First-principles data

r2SCAN+rVV10 predicts that Ni5SnTe2 in I4/mmm has a states at the Fermi level per eV per atom of its element (Ni 3d) of 0.50, a states at the Fermi level per eV per atom of its element (Sn 5s) of 0.007, a states at the Fermi level per eV per atom of its element (Sn 5p) of 0.21, a states at the Fermi level per eV per atom of its element (Te 5s) of 0.004 and a states at the Fermi level per eV per atom of its element (Te 5p) of 0.42. DFT-r2SCAN predicts that Nb6C5 in P3112 has a states at the Fermi level per eV per atom of its element (Nb 4d) of 0.48 and a states at the Fermi level per eV per atom of its element (C 2p) of 0.098. DFT-r2SCAN predicts that Y2FePt4Ge3 in P-4m2 has a states at the Fermi level per eV per atom of its element (Y 4d) of 0.44, a states at the Fermi level per eV per atom of its element (Fe 3d) of 0.27, a states at the Fermi level per eV per atom of its element (Pt 5d) of 0.37, a states at the Fermi level per eV per atom of its element (Ge 4s) of 0.019 and a states at the Fermi level per eV per atom of its element (Ge 4p) of 0.30. DFT-r2SCAN gives Co3Rh2Ir4 in C2/m a states at the Fermi level per eV per atom of its element (Co 3d) of 1.09, a states at the Fermi level per eV per atom of its element (Rh 4d) of 0.91 and a states at the Fermi level per eV per atom of its element (Ir 5d) of 0.77. DFT-r2SCAN predicts that Fe5Sn in P-3m1 has a states at the Fermi level per eV per atom of its element (Fe 3d) of 0.53, a states at the Fermi level per eV per atom of its element (Sn 5s) of 0.038 and a states at the Fermi level per eV per atom of its element (Sn 5p) of 0.29. r2SCAN+rVV10 predicts that Ba2Au3ZnSb4 in P-4m2 has a states at the Fermi level per eV per atom of its element (Ba 5d) of 0.12, a states at the Fermi level per eV per atom of its element (Au 5d) of 0.080, a states at the Fermi level per eV per atom of its element (Zn 3d) of 0.005, a states at the Fermi level per eV per atom of its element (Sb 5s) of 0.024 and a states at the Fermi level per eV per atom of its element (Sb 5p) of 0.30. r2SCAN+rVV10 gives Cu3TeS in P21/m a states at the Fermi level per eV per atom of its element (Cu 3d) of 0.36, a states at the Fermi level per eV per atom of its element (Te 5s) of 0.016, a states at the Fermi level per eV per atom of its element (Te 5p) of 0.90 and a states at the Fermi level per eV per atom of its element (S 3p) of 0.63. DFT-r2SCAN predicts that Zr9W4Ni in P63/mmc has a states at the Fermi level per eV per atom of its element (Zr 4d) of 0.75, a states at the Fermi level per eV per atom of its element (W 5d) of 0.66 and a states at the Fermi level per eV per atom of its element (Ni 3d) of 0.38. DFT-r2SCAN predicts that Mg2ZrPt in Cmcm has a states at the Fermi level per eV per atom of its element (Zr 4d) of 1.25 and a states at the Fermi level per eV per atom of its element (Pt 5d) of 0.17. DFT-r2SCAN predicts that Y6InS4 in Cmcm has a states at the Fermi level per eV per atom of its element (Y 4d) of 0.66, a states at the Fermi level per eV per atom of its element (In 5s) of 0.016, a states at the Fermi level per eV per atom of its element (In 5p) of 0.23 and a states at the Fermi level per eV per atom of its element (S 3p) of 0.049. DFT-r2SCAN gives V4As3 in C2/m a states at the Fermi level per eV per atom of its element (V 3d) of 0.64, a states at the Fermi level per eV per atom of its element (As 4s) of 0.005 and a states at the Fermi level per eV per atom of its element (As 4p) of 0.089. DFT-r2SCAN gives Ti2Nb3Pd in P-1 a states at the Fermi level per eV per atom of its element (Ti 3d) of 1.04, a states at the Fermi level per eV per atom of its element (Nb 4d) of 0.74 and a states at the Fermi level per eV per atom of its element (Pd 4d) of 0.27. DFT-r2SCAN gives NbBe2 in Fd-3m a states at the Fermi level per eV per atom of its element (Nb 4d) of 0.79. DFT-r2SCAN gives Tm4Ni2InGe4 in C2/m a states at the Fermi level per eV per atom of its element (Tm 5d) of 0.32, a states at the Fermi level per eV per atom of its element (Ni 3d) of 0.39, a states at the Fermi level per eV per atom of its element (In 5s) of 0.013, a states at the Fermi level per eV per atom of its element (In 5p) of 0.14, a states at the Fermi level per eV per atom of its element (Ge 4s) of 0.012 and a states at the Fermi level per eV per atom of its element (Ge 4p) of 0.16. DFT-r2SCAN predicts that La2Pt4AuSi3 in P-4m2 has a states at the Fermi level per eV per atom of its element (La 5d) of 0.52, a states at the Fermi level per eV per atom of its element (La 4f) of 0.063, a states at the Fermi level per eV per atom of its element (Pt 5d) of 0.28, a states at the Fermi level per eV per atom of its element (Au 5d) of 0.12 and a states at the Fermi level per eV per atom of its element (Si 3p) of 0.40. DFT-r2SCAN gives Hf2Ti4TaNb2 in P-1 a states at the Fermi level per eV per atom of its element (Hf 5d) of 0.87, a states at the Fermi level per eV per atom of its element (Ti 3d) of 1.02, a states at the Fermi level per eV per atom of its element (Ta 5d) of 0.79 and a states at the Fermi level per eV per atom of its element (Nb 4d) of 0.72. DFT-r2SCAN predicts that Ba3Sr2Au3 in Cm has a states at the Fermi level per eV per atom of its element (Ba 5d) of 0.86, a states at the Fermi level per eV per atom of its element (Sr 4d) of 0.63 and a states at the Fermi level per eV per atom of its element (Au 5d) of 0.025. DFT-r2SCAN predicts that SrCuGaSi2 in I-4m2 has a states at the Fermi level per eV per atom of its element (Sr 4d) of 0.11, a states at the Fermi level per eV per atom of its element (Cu 3d) of 0.060, a states at the Fermi level per eV per atom of its element (Ga 4s) of 0.077, a states at the Fermi level per eV per atom of its element (Ga 4p) of 0.076 and a states at the Fermi level per eV per atom of its element (Si 3p) of 0.16. DFT-r2SCAN gives ZrNiGa in P-62m a states at the Fermi level per eV per atom of its element (Zr 4d) of 0.40, a states at the Fermi level per eV per atom of its element (Ni 3d) of 0.24, a states at the Fermi level per eV per atom of its element (Ga 4s) of 0.011 and a states at the Fermi level per eV per atom of its element (Ga 4p) of 0.12. DFT-r2SCAN gives Sc3Co6Si2 in Im-3m a states at the Fermi level per eV per atom of its element (Sc 3d) of 0.44, a states at the Fermi level per eV per atom of its element (Co 3d) of 0.58 and a states at the Fermi level per eV per atom of its element (Si 3p) of 0.36. DFT-r2SCAN predicts that Ca3NiPd8 in R-3m has a states at the Fermi level per eV per atom of its element (Ca 3d) of 0.12, a states at the Fermi level per eV per atom of its element (Ni 3d) of 0.83 and a states at the Fermi level per eV per atom of its element (Pd 4d) of 0.37. DFT-r2SCAN gives La4Pd3Au5 in Pm a states at the Fermi level per eV per atom of its element (La 5d) of 0.76, a states at the Fermi level per eV per atom of its element (La 4f) of 0.089, a states at the Fermi level per eV per atom of its element (Pd 4d) of 0.10 and a states at the Fermi level per eV per atom of its element (Au 5d) of 0.046. DFT-r2SCAN gives Sr2Au3Bi in Fmmm a states at the Fermi level per eV per atom of its element (Sr 4d) of 0.32, a states at the Fermi level per eV per atom of its element (Au 5d) of 0.065, a states at the Fermi level per eV per atom of its element (Bi 6s) of 0.015 and a states at the Fermi level per eV per atom of its element (Bi 6p) of 0.43. DFT-r2SCAN predicts that BiNbSe in C2/m has a states at the Fermi level per eV per atom of its element (Bi 6s) of 0.056, a states at the Fermi level per eV per atom of its element (Bi 6p) of 0.37, a states at the Fermi level per eV per atom of its element (Nb 4d) of 0.48 and a states at the Fermi level per eV per atom of its element (Se 4p) of 0.11. DFT-r2SCAN predicts that Nb6MoRu3 in P21/m has a states at the Fermi level per eV per atom of its element (Nb 4d) of 0.34, a states at the Fermi level per eV per atom of its element (Mo 4d) of 0.31 and a states at the Fermi level per eV per atom of its element (Ru 4d) of 0.35. r2SCAN+rVV10 predicts that Sr5Ga2Bi6 in Pbam has a states at the Fermi level per eV per atom of its element (Sr 4d) of 0.034, a states at the Fermi level per eV per atom of its element (Ga 4s) of 0.032, a states at the Fermi level per eV per atom of its element (Ga 4p) of 0.021, a states at the Fermi level per eV per atom of its element (Bi 6s) of 0.004 and a states at the Fermi level per eV per atom of its element (Bi 6p) of 0.10. DFT-r2SCAN predicts that La3Mg4Zn4 in Immm has a states at the Fermi level per eV per atom of its element (La 5d) of 1.54, a states at the Fermi level per eV per atom of its element (La 4f) of 0.13 and a states at the Fermi level per eV per atom of its element (Zn 3d) of 0.008. DFT-r2SCAN gives ordered MgIn2.5Ga0.5 in Cmcm a states at the Fermi level per eV per atom of its element (In 5s) of 0.15, a states at the Fermi level per eV per atom of its element (In 5p) of 0.34, a states at the Fermi level per eV per atom of its element (Ga 4s) of 0.085 and a states at the Fermi level per eV per atom of its element (Ga 4p) of 0.39. r2SCAN+rVV10 predicts that La4SI5 in C2/m has a states at the Fermi level per eV per atom of its element (La 5d) of 0.53, a states at the Fermi level per eV per atom of its element (La 4f) of 0.11, a states at the Fermi level per eV per atom of its element (S 3p) of 0.017 and a states at the Fermi level per eV per atom of its element (I 5p) of 0.023. DFT-r2SCAN predicts that FeRu2Rh9 in P4/mmm has a states at the Fermi level per eV per atom of its element (Fe 3d) of 0.62, a states at the Fermi level per eV per atom of its element (Ru 4d) of 1.45 and a states at the Fermi level per eV per atom of its element (Rh 4d) of 0.83. DFT-r2SCAN predicts that LaIn2Ge in P4mm has a states at the Fermi level per eV per atom of its element (La 5d) of 0.42, a states at the Fermi level per eV per atom of its element (La 4f) of 0.075, a states at the Fermi level per eV per atom of its element (In 5s) of 0.045, a states at the Fermi level per eV per atom of its element (In 5p) of 0.21, a states at the Fermi level per eV per atom of its element (Ge 4s) of 0.010 and a states at the Fermi level per eV per atom of its element (Ge 4p) of 0.18. DFT-r2SCAN predicts that Ti3Fe2Ag in P4/mmm has a states at the Fermi level per eV per atom of its element (Ti 3d) of 0.63, a states at the Fermi level per eV per atom of its element (Fe 3d) of 0.36 and a states at the Fermi level per eV per atom of its element (Ag 4d) of 0.068.